DFT results

DFT (r2SCAN) predicts that Ni₂GaGe₃ [C222₁, No. 20] has an energy above hull (E_hull) of 52 meV per atom, a cohesion energy of 4.15 eV atom⁻¹, an electronic DOS g(E_F) of 0.23 per eV per atom, a bare electronic specific heat coefficient γ of 3.24 mJ/(mol K²) and a ρ of 7.73 g/cm³.

DFT (r2SCAN) predicts that SrMgZn [P4/nmm, No. 129] has an energy above hull (E_hull) of 3 meV per atom, a cohesion energy of 1.83 eV atom⁻¹, an electronic DOS g(E_F) of 0.62 per eV per atom, a bare electronic specific heat coefficient γ of 4.38 mJ/(mol K²) and a ρ of 3.50 g/cm³.

DFT (r2SCAN) gives Y3RhZn2 [Cmmm] an energy above hull (E_hull) of 7 meV per atom, a cohesion energy of 4.02 eV atom⁻¹, an electronic DOS g(E_F) of 0.55 per eV per atom, a bare electronic specific heat coefficient γ of 7.80 mJ/(mol K²) and a ρ of 6.40 g/cm³.

PBEsol+DMFT predicts that MoW₅Co₂ [P-4m2, No. 115] has an electronic specific-heat coefficient γ of 32.232 mJ/(mol K²).

PBEsol+DMFT predicts that TaNb₆Pd [Pm-3, No. 200] has an electronic specific-heat coefficient γ of 36.168 mJ/(mol K²).

r²SCAN, harmonic gives Cs₂RbH₃ [P-3m1, No. 164] (element: H) an upper-to-lower edge frequency ratio of the lowest phonon band gap (r2SCAN, 1 if no gap) of 5.14, a DFT-r2SCAN zero point energy of 53.8 meV per atom, a vibrational entropy S_vib at 298 K (r2SCAN) of 210.0 J/(mol K), an average H-projected phonon frequency (r2SCAN) of 529 cm-1, a r²SCAN average force constant of hydrogen of 17 N/m and a r2SCAN rms vibrational amplitude of H per Cartesian direction at 0 K of 0.1821 Å.

DFT (r2SCAN) predicts that AgInSn [Cm, No. 8] has an energy above hull (E_hull) of 89 meV per atom, a cohesion energy of 2.79 eV atom⁻¹, an electronic DOS g(E_F) of 0.29 per eV per atom, a bare electronic specific heat coefficient γ of 2.04 mJ/(mol K²), a ρ of 7.84 g/cm³ and a formation enthalpy with spin-orbit coupling of 0.049 eV atom⁻¹.

PBEsol+DMFT predicts that RuAl₄ [P-6m2, No. 187] has an electronic specific-heat coefficient γ of 5.625 mJ/(mol K²).